Computed values

Compound & Space group & Functional & Conventional cell volume [Å³] & Number of formula units Z & Volume per atom [Å³] \\
\hline
trigonal Pd$_{3}$Mg$_{2}$In & P$\bar{3}$m1 & OFR2 & 96.18 & 1 & 16.03 \\